Simulation summary

When B2 YbIr is calculated with r2SCAN meta-GGA, the average net Bader charge per Yb atom is 1.47 e and the average net Bader charge per Ir atom is -1.47 e.
We ran r2SCAN+rVV10 on C8H20BNaO4 (No. 18) and found that its average net Bader charge per Na atom is 0.90 e, its average net Bader charge per H atom is 0.00 e, its average net Bader charge per B atom is 2.43 e, its average net Bader charge per C atom is 0.27 e and its average net Bader charge per O atom is -1.39 e.
When La4InSb2 (No. 122) is calculated with r2SCAN+rVV10, the average net Bader charge per La atom is 1.31 e, the average net Bader charge per In atom is -1.78 e and the average net Bader charge per Sb atom is -1.73 e.
When Rb2NaAlH6 (Fm-3m) is calculated with r2SCAN meta-GGA, the average net Bader charge per Rb atom is 0.78 e, the average net Bader charge per Na atom is 0.84 e, the average net Bader charge per Al atom is 2.33 e and the average net Bader charge per H atom is -0.79 e.